DFT results

r²SCAN+rVV10 gives YCrO3(001) grown on HgF2(110) an ideal work of separation (W_sep) of 2.38 J m⁻² and a minimum atom–atom distance between film and substrate of 1.98 Å. r2SCAN meta-GGA predicts that InSnCu4 (space group F-43m) has a frequency of the lowest Γ-point optical mode (negative values denote imaginary frequencies) of 60.43 cm-1. r2SCAN meta-GGA predicts that RhAlBiO6 (space group P-31c, No. 163) has a centroid of the phonon DOS of 382 cm-1, a Debye temp. (from avg. phonon frequency) of 733 K, a largest phonon band gap of 57 cm-1, an E_ZPE of 71.0 meV per atom and a c_v at 298 K of 0.383 J/g·K. r²SCAN+rVV10 with HSE06 band edges predicts that AlP(100) grown on ZnO(11-20) has a valence band offset of the film with respect to the substrate of 1.49 eV and a conduction band offset of the film with respect to the substrate of 1.23 eV.